First-principles data

When the (10-10) Sn3Zr5C surface (P63/mcm, No. 193) is calculated with RPA, on RPBE's structures, the adsorption energy of CO in the random phase approximation is -1.49 eV.